{"compound": "B₈CsF₂KO₁₂", "space_group": "#150", "method": "DFT-HSE06", "calculated least direct gap [eV]": 8.36, "calculated band gap with spin-orbit coupling [eV]": 8.12}